First-principles data

Formula  Space group  Theory  States at the Fermi level [per eV per atom]
GaNiLa3  #12  DFT (r2SCAN)  0.89